Calculated properties

Formula & Space group & Functional & Result \\
\hline
orthorhombic Er2TiRe2Si3 & Cmcm & PBEsol & ρ 10.62 g/cm³; DOS at the Fermi level 0.45 per eV per atom \\
NaInSe2 & R-3m & r2SCAN+rVV10 & ρ 5.19 g/cm³; E_compound − E_competing phases -63 meV/atom; energy of cohesion 3.31 eV per atom \\
LiPdPt2B & P-62m & r2SCAN+rVV10 & ρ 12.59 g/cm³; E_compound − E_competing phases -8 meV/atom; energy of cohesion 5.40 eV per atom; DOS at the Fermi level 0.30 per eV per atom \\
cubic ScCu5 & F-43m & r²SCAN & ρ 7.61 g/cm³; energy of cohesion 4.08 eV per atom; DOS at the Fermi level 0.58 per eV per atom \\
tetragonal CsPb2Br2Cl3 & I4cm & PBE & ρ 4.89 g/cm³; E_compound − E_competing phases 7 meV/atom; energy of cohesion 3.04 eV per atom \\
hexagonal EuPtSi & P-6m2 & PBE & ρ 9.50 g/cm³; E_compound − E_competing phases 70 meV/atom; energy of cohesion 4.99 eV per atom; DOS at the Fermi level 1.16 per eV per atom \\
hexagonal LiAu2Sn & P63/mmc & r²SCAN & ρ 11.36 g/cm³; E_compound − E_competing phases 6 meV/atom; energy of cohesion 3.27 eV per atom; DOS at the Fermi level 0.22 per eV per atom \\
BeCO3 & C2221 & r²SCAN & ρ 2.42 g/cm³; energy of cohesion 5.94 eV per atom \\
vacancy-ordered double perovskite Cs2SnBr6 & Fm-3m & r2SCAN+rVV10 & ρ 4.58 g/cm³; E_compound − E_competing phases -88 meV/atom; energy of cohesion 3.01 eV per atom \\
LiSbO3 & Pnna & r²SCAN & ρ 5.42 g/cm³; E_compound − E_competing phases -51 meV/atom; energy of cohesion 4.38 eV per atom \\
Cs3Mo5S10F3 & P-1 & r2SCAN+rVV10 & ρ 4.71 g/cm³; E_compound − E_competing phases 41 meV/atom; energy of cohesion 4.63 eV per atom \\
tetragonal Ni2ZrTe2 & I-42d & PBE & ρ 7.08 g/cm³; E_compound − E_competing phases -35 meV/atom; energy of cohesion 4.69 eV per atom \\
cubic CaAlTcO6 & F-43m & r²SCAN & ρ 4.20 g/cm³; E_compound − E_competing phases 192 meV/atom; energy of cohesion 5.51 eV per atom \\
orthorhombic LiYCu2Ga2 & Cmmm & r²SCAN & ρ 6.33 g/cm³; E_compound − E_competing phases 51 meV/atom; energy of cohesion 3.58 eV per atom; DOS at the Fermi level 0.39 per eV per atom \\
tetragonal BaAl3Si & I4mm & r²SCAN & ρ 3.64 g/cm³; E_compound − E_competing phases 49 meV/atom; energy of cohesion 3.77 eV per atom; DOS at the Fermi level 0.31 per eV per atom \\
tetragonal YOCl (yttrium oxide chloride) & I4/mmm & optB86b-vdW & ρ 3.69 g/cm³; E_compound − E_competing phases 61 meV/atom \\